Computed values

compound, symmetry, case, theory, surface ionization potential [eV]
Mg8ZnN6, P63/mcm, "(10-10) surface, ending in Mg3N2 over Mg2ZnN2, from the bulk band edges", HSE06, 4.7